Calculated properties

compound, space group, theory, atomic volume [Å^3/atom]
PbHgZn2S4, #160, HSE, 25
CuV2Te2O10, P-1, r2SCAN+U, 12